Computed values

Compound  Space group  Functional  Volume [Å3/atom]
YZnIn  Imm2  r²SCAN  23